Simulation summary

| crystal | symmetry | theory | magnetization M [μ_B/atom] |
|---|---|---|---|
| SrCuZn(PO4)2 | P-1 | r2SCAN+U | 0.00 |
| 10H-CSi | #156 | HSE06 | 0.00 |